Simulation summary

r2SCAN gives the neutral boron vacancy in B2Ir3Sc (P6/mmm, hexagonal) (B-rich) (remark: Another defect let the crystal relax to a form that is 3 meV per atom lower, so the crystal may be unstable, though in a metal so small a gain may come from the sampling of k-points) a formation energy before geometry optimization of 0.32 eV and a change in total magnetic moment of 0.0 Bohr magnetons.
r2SCAN gives the neutral vanadium vacancy in AgMgO4V (Pnma, orthorhombic) (V-rich) a formation energy before geometry optimization of 16.11 eV.
r2SCAN predicts that the neutral germanium vacancy in Ge2MgY2 (P4/mbm, tetragonal) (Ge-rich) has a formation energy before geometry optimization of 2.66 eV.
r²SCAN+rVV10 predicts that the neutral selenium vacancy in SeTa2 (P4/nmm, tetragonal) (Se-rich) has a formation energy before geometry optimization of 2.93 eV and a change in total magnetic moment of 0.0 Bohr magnetons.
r2SCAN predicts that the neutral oxygen vacancy in CaInIrO6 (P-31c, trigonal) (O-rich) has a formation energy before geometry optimization of 1.98 eV and a change in total magnetic moment of -1.9 Bohr magnetons.
r2SCAN gives the neutral magnesium vacancy in Ba6Mg23 (Fm-3m, cubic) (32f site at (0.12, 0.12, 0.12), Mg-rich conditions) a formation energy before geometry optimization of 1.07 eV and a change in total magnetic moment of 0.0 Bohr magnetons.
r2SCAN gives the neutral zinc vacancy in NdZn11 (I41/amd, tetragonal) (8d site (0, 0, 0.5), Zn-rich conditions) a formation energy before geometry optimization of 0.79 eV.
r2SCAN gives a neutral Ca vacancy in Ca3GeO (Pnma) (site 8d at 0.24 0.02 0.74, Ca-rich) a formation energy before geometry optimization of 2.93 eV and a change in total magnetic moment of 0.0 Bohr magnetons.
r2SCAN predicts that a neutral Mg vacancy in Mg2Si (Fm-3m) (Mg-rich) has a formation energy before geometry optimization of 2.20 eV and a change in total magnetic moment of 0.0 Bohr magnetons.
r2SCAN predicts that the neutral potassium vacancy in vacancy-ordered double perovskite Cl6K2Pd (K-rich) has a formation energy before geometry optimization of 5.97 eV.
r2SCAN predicts that the neutral sulfur vacancy in SZn (P3m1, trigonal) (1a position, fractional coordinates 0, 0, 0.34, sulfur-rich environment) has a formation energy before geometry optimization of 4.60 eV and a change in total magnetic moment of 0.0 Bohr magnetons.
r2SCAN predicts that the neutral magnesium vacancy in B9MgN (R-3m, rhombohedral) (Mg-rich) has a formation energy before geometry optimization of 3.65 eV.
r2SCAN gives the neutral oxygen vacancy in NpO7P2 (Pa-3, cubic) (O-rich growth, Wyckoff site 4b at x = 0.5, y = 0.5, z = 0.5) (remark: Another defect let the crystal relax to a form that is 5 meV per atom lower, so the crystal is unstable at 0 K, and these numbers are for the undistorted form) a formation energy before geometry optimization of 5.46 eV and a change in total magnetic moment of 0.0 Bohr magnetons.
r2SCAN gives the neutral aluminum vacancy in AlPd (P213, cubic) (Al-rich) a formation energy before geometry optimization of 2.89 eV and a change in total magnetic moment of 0.0 Bohr magnetons.
r2SCAN predicts that the neutral zirconium vacancy in OZr3 (R32, rhombohedral) (9d site (0.34, 0, 0), Zr-rich conditions) has a formation energy before geometry optimization of 3.25 eV and a change in total magnetic moment of 0.0 Bohr magnetons.
r2SCAN gives the neutral germanium vacancy in CaCo2Ge2 (I4/mmm, tetragonal) (Ge-rich) a formation energy before geometry optimization of 3.31 eV and a change in total magnetic moment of 4.5 Bohr magnetons.
r2SCAN gives the neutral mercury vacancy in HgTb (Pm-3m, cubic) (Hg-rich) a formation energy before geometry optimization of 1.83 eV.
r2SCAN gives the neutral aluminum vacancy in ordered In0.75Al0.25P (P-43m, cubic) (Al-rich) a formation energy before geometry optimization of 5.71 eV.
r2SCAN predicts that the neutral nickel vacancy in full-Heusler Ni2SnZr (Ni-rich) has a formation energy before geometry optimization of 0.25 eV and a change in total magnetic moment of 0.0 Bohr magnetons.
r2SCAN gives the neutral sulfur vacancy in Bi3In5S12 (C2/m, monoclinic) (under S-rich conditions, 4i site with fractional coordinates 0.19, 0, 0.35) a formation energy before geometry optimization of 2.10 eV and a change in total magnetic moment of 0.0 Bohr magnetons.
r2SCAN predicts that the neutral zirconium vacancy in N4Ti2Zr (Cmcm, orthorhombic) (Zr-rich) has a formation energy before geometry optimization of 12.24 eV and a change in total magnetic moment of 0.0 Bohr magnetons.
r2SCAN gives the neutral arsenic vacancy in chalcopyrite As2SiZn (I-42d, tetragonal) (As-rich) a formation energy before geometry optimization of 3.58 eV and a change in total magnetic moment of 1 Bohr magnetons.
r2SCAN predicts that the neutral tantalum vacancy in B-O5Ta2 (C2/c, monoclinic) (Ta-rich) has a formation energy before geometry optimization of 20.10 eV and a change in total magnetic moment of 1 Bohr magnetons.
r2SCAN predicts that the neutral silver vacancy in Ag8Ca3 (Im-3m, cubic) (Wyckoff site 24h, x = 0, y = 0.34, z = 0.34, silver-rich growth) has a formation energy before geometry optimization of 0.91 eV and a change in total magnetic moment of 0.0 Bohr magnetons.